{"formula": "Ca₂Cu₃Ge", "sg": "P6₃/mmc, no. 194", "xc": "r2SCAN", "Drude plasma frequency [eV]": 3.57, "RMS Fermi velocity [×10⁵ m/s]": 4.42, "product of electrical resistivity ρ and carrier mean free path λ [×10⁻¹⁶ Ω m²]": 18.9, "minimum plasma frequency [eV]": 3.47, "ωp,max [eV]": 3.76, "resistivity × MFP along the best axis [×10⁻¹⁶ Ω m²]": 15.4}
{"formula": "ThAu", "sg": "Cmcm, no. 63", "xc": "r2SCAN", "Fermi-level density of states [per eV per atom]": 0.82}
{"formula": "Sc₂Ge", "sg": "Pnma, no. 62", "xc": "r2SCAN", "enthalpy of formation [eV atom⁻¹]": -0.76}
{"formula": "Sn₁₇.₄Ge₇.₂In₅.₈Zn₅.₈O₆₃.₈ glass", "xc": "r²SCAN+rVV10", "remark": "a learned potential made the glass", "harmonic lattice specific heat CV at 500 K [J/(g K)]": 0.476, "harmonic lattice specific heat CV at 600 K [J/(g K)]": 0.492}
{"formula": "Tl₂CS₃", "sg": "C2/c, no. 15", "xc": "r²SCAN+rVV10", "average net Bader charge per Tl atom [e]": 0.62, "average net Bader charge per C atom [e]": -0.59, "average net Bader charge per S atom [e]": -0.22}
{"formula": "HfTa(PO4)3", "sg": "R3c", "xc": "r2SCAN", "mean Hf on-site force constant [N/m]": 447, "mean Ta on-site force constant [N/m]": 582, "mean P on-site force constant [N/m]": 1025, "mean O on-site force constant [N/m]": 371}
{"formula": "MAX-phase Ti₂GaN", "case": "hafnium substitutional on titanium, 1 in 16", "xc": "PBEsol", "DOS within ~0.4 eV of EF [states/eV per atom]": 0.427}
{"formula": "Na₂NiZnO₄", "sg": "P2/m, no. 10", "case": "-1.2% uniaxial strain along [100]", "xc": "HSE06", "strain energy per atom [meV/atom]": 0.954, "uniaxial tensile stress (negative in compression) [GPa]": -2.551}
{"formula": "MgGaVO₄", "sg": "P4₁22, no. 91", "xc": "HSE06", "calculated bandgap [eV]": 3.02}
{"formula": "W8TcSi", "sg": "Pmma", "xc": "r2SCAN", "enthalpy of formation [eV atom⁻¹]": -0.06}
{"formula": "Nb₂WRh₉", "sg": "P4/mmm, no. 123", "xc": "r2SCAN", "zz component of the Nb electric-field-gradient tensor in its principal axis system [×10²¹ V/m²]": 0.29, "Nb quadrupolar asymmetry parameter ηQ": 0.00, "absolute value of the nuclear quadrupole coupling constant of niobium [MHz]": 2.27, "highest pure quadrupole resonance frequency of niobium [MHz]": 0.379, "zz component of the W electric-field-gradient tensor in its principal axis system [×10²¹ V/m²]": -1.25, "W quadrupolar asymmetry parameter ηQ": 0.00}
{"formula": "SrPd₂Cu₃", "sg": "P6/mmm, no. 191", "xc": "r2SCAN", "real part of the dielectric constant at a wavelength of 633 nm": -5.3, "ε2 at 633 nm": 12}
{"formula": "Ti3O5(OH)2", "sg": "C2/m", "case": "holes", "xc": "r²SCAN + spin-orbit coupling", "remark": "The holes are so heavy that they may hop rather than move in bands, which the calculation assumes", "peak thermoelectric power factor per relaxation time at 600 K [×10¹⁰ W/(m K² s)]": 6.9, "peak thermoelectric power factor per relaxation time at 900 K [×10¹⁰ W/(m K² s)]": 7.1}
{"formula": "ordered Ca₃As₁.₅P₀.₅", "sg": "P2₁/c, no. 14", "xc": "r2SCAN", "r2SCAN band gap without spin-orbit coupling [eV]": 1.57}
{"formula": "C13H10ClNO2", "sg": "P1", "xc": "r²SCAN+rVV10", "average net Bader charge per C atom [e]": 0.25, "average net Bader charge per H atom [e]": 0.07, "average net Bader charge per O atom [e]": -1.21, "average net Bader charge per N atom [e]": -1.29, "average net Bader charge per Cl atom [e]": -0.25}
{"formula": "Sm₃Rh₂", "sg": "R-3, no. 148", "xc": "r2SCAN", "unscreened Drude plasma frequency ħω_p [eV]": 1.96, "lowest volume plasmon energy Ep [eV]": 10.89, "solar absorptance of an opaque sample [%]": 42, "daylight transmittance of a 10 nm film [%]": 18, "hyperbolic window width [eV]": 0.00, "average interband ε₂ between 800 and 2500 nm": 39}
{"formula": "TaPt6Cu5", "sg": "Cmmm", "xc": "r2SCAN", "reflectivity (450 nm) [%]": 59, "reflectivity (550 nm) [%]": 59, "reflectivity (633 nm) [%]": 58, "reflectivity (650 nm) [%]": 58}
{"formula": "Cs₆K₃GaSb₄", "sg": "P6₃/mmc, no. 194", "xc": "r²SCAN+rVV10 shifted to the HSE06 gap", "calculated offset of the absorption onset above the band gap [eV]": 0.31, "absorption threshold for vertical transitions at α = 10 μm⁻¹ [eV]": 1.98, "α at 589 nm (direct transitions only) [per μm]": 18, "ideal solar conversion efficiency of a 0.5 micron thick PV cell without phonon-assisted absorption [%]": 22.9}
{"formula": "LiRuO₄", "sg": "Cmcm, no. 63", "xc": "r2SCAN", "average net Bader charge per Li atom [e]": 0.92, "average net Bader charge per Ru atom [e]": 2.29, "average net Bader charge per O atom [e]": -0.80}
{"formula": "Sc₁₂Ni₅Sn", "sg": "Immm, no. 71", "xc": "r2SCAN", "mean atomic volume [Å3/atom]": 19.7}
{"formula": "YCu₂GaSi", "sg": "I4mm, no. 107", "xc": "r2SCAN", "absorptive part of the interband relative permittivity at 0.5 eV": 11, "absorptive part of the interband relative permittivity at 0.75 eV": 22, "absorptive part of the interband relative permittivity at 1 eV": 24, "absorptive part of the interband relative permittivity at 1.25 eV": 16, "absorptive part of the interband relative permittivity at 1.5 eV": 14, "absorptive part of the interband relative permittivity at 2 eV": 14}
{"formula": "monoclinic InVO4", "sg": "C2/m", "xc": "r2SCAN", "ΔE_hull [meV/atom]": 24, "cohesive energy of the solid [eV atom⁻¹]": 5.33, "crystal density [g/cm3]": 4.60, "experiment": "InVO4 (phase not stated): density 4.61 g/cm³ (crystalline phase)"}
{"formula": "SrGa4O7", "sg": "Pmn21", "case": "electrons", "xc": "r²SCAN + spin-orbit coupling", "thermoelectric power (TEP) at 900 K with doping of 1e+18 per cubic centimetre [μV/K]": -506, "thermoelectric power (TEP) at 900 K with doping of 1e+19 per cubic centimetre [μV/K]": -310, "thermoelectric power (TEP) at 900 K with doping of 1e+20 per cubic centimetre [μV/K]": -135}
{"formula": "Sn(OH)Cl3·3H2O", "sg": "P21/c", "xc": "r²SCAN+rVV10", "n(H 1s) per atom summed over filled states": 0.4, "centre of gravity of the occupied H 1s states with respect to the top of the valence band [eV]": -6.67, "n(Cl 3p) per atom summed over filled states": 5.5, "centre of gravity of the occupied Cl 3p states with respect to the top of the valence band [eV]": -1.02}
{"formula": "MgB₂S₄", "sg": "P2₁/c, no. 14", "xc": "r2SCAN", "valence-band separation Ev1 − Ev2 [eV]": 0.00}
{"formula": "ThRu₂Si₂", "sg": "I4/mmm, no. 139", "xc": "r2SCAN", "enthalpy of formation [eV atom⁻¹]": -0.99}
{"formula": "ordered W₀.₈₇₅Mo₀.₁₂₅Se₂", "sg": "P-6m2, no. 187", "case": "rhenium substitutional on molybdenum, in the growth that favours it most", "xc": "r²SCAN+rVV10 with HSE06 band edges", "formation energy (charge +1, Fermi level at VBM) [eV]": 0.03, "formation energy (charge 0, Fermi level at VBM) [eV]": 1.04, "formation energy (charge -1, Fermi level at VBM) [eV]": 2.41}
{"formula": "Cd₄OS₃", "sg": "Pmn2₁, no. 31", "xc": "r2SCAN", "electron effective mass mn* (density of states) [m_e]": 0.14, "effective density of states in the conduction band at 300 K [cm⁻³]": 1.4e+18, "gap to the next-higher conduction band [eV]": 1.57, "effective mass (holes) [m_e]": 1.2, "density-of-states mass md* for holes [m_e]": 1.5, "valence band effective density of states Nv at 300 K [cm⁻³]": 4.7e+19}
{"formula": "MoTlOF₂", "sg": "Imma, no. 74", "case": "C2/m order", "xc": "BLYP", "DOS within ~0.4 eV of EF [states/eV per atom]": 0.498}
{"formula": "Ba₃Au₂Si₄", "sg": "C2/m, no. 12", "xc": "r2SCAN", "σ_abs/V for a small spherical nanoparticle in water at λ = 400–700 nm [μm²/μm³]": 16, "σ_abs/V for a small spherical nanoparticle in water at λ = 700–1350 nm [μm²/μm³]": 7.5}
{"formula": "MgZn₅TeSSe₄", "sg": "Cm, no. 8", "xc": "LDA", "average electron effective mass [m_e]": 0.10}
{"formula": "P42/nmc HfO2(001) on F-43m GaP(100)", "xc": "r²SCAN+rVV10", "shortest interatomic distance across the interface [angstrom]": 1.79, "interfacial dipole energy [eV]": -1.15}